DFT results

Pd₄Pt₃Ag in C2/m by DFT-r2SCAN → μ0M 0.23 T, P(EF) -42 %
La₂NbRh₃As₄ in P-4m2 by DFT-r2SCAN → μ0M 0.053 T, P(EF) 23 %
BaIr in R-3m by r2SCAN+rVV10 → μ0M 0.14 T, P(EF) -26 %
RhPt₂Cu in P4/mmm by DFT-r2SCAN → μ0M 0.38 T, P(EF) -8 %
Ni₉InSn₂ in P4/mmm by DFT-r2SCAN → μ0M 0.10 T, P(EF) -70 %
Sc3Ir4Sn in R-3m by DFT-r2SCAN → μ0M 0.080 T, P(EF) 46 %
RbTlPuCl₆ in Cc by r2SCAN+U → μ0M 0.17 T
CaNp(PO4)2 in C2 by DFT-r2SCAN → μ0M 0.23 T
Sc₂CoCu in P4/mmm by DFT-r2SCAN → μ0M 0.12 T, P(EF) 4 %
PuCl₄ in P2/c by r2SCAN+rVV10 → μ0M 0.31 T
Pu₂HCl₃ in C2/m by DFT-r2SCAN → μ0M 0.96 T, P(EF) 100 %
Ti2WO6 in P-31m by DFT-r2SCAN → μ0M 0.25 T, P(EF) 97 %